Calculated properties

Within r²SCAN+D4, monoclinic C2P4O4Se3 [C2/c] is found to have a me* of 1.00 m₀.
Within PBEsol, monoclinic SrCuTaS4 [P2_1/m] is found to have a me* of 1.16 m₀.
Li2AgPaS4 [P2/m] was studied in r2SCAN, where its me* equals 8.20 m₀.
triclinic Sm(IO3)3·2H2O [P-1] was studied in r²SCAN+rVV10, where its me* equals 2.20 m₀.
Within PBEsol, tetragonal Sn2Hg2ZnSe5 [I-4m2] (remark: doubtful: the gap is so narrow that the bands may be inverted) is found to have a me* of 0.36 m₀.
Within PBEsol, Na3Ba3Sb2Bi [P-62m] is found to have a me* of 0.18 m₀.
CsPb2O4 [R3m] was studied in r2SCAN, where its me* equals 1.00 m₀.
Within r2SCAN, tetragonal TbBi2O4Br [P4/mmm] is found to have a me* of 0.27 m₀.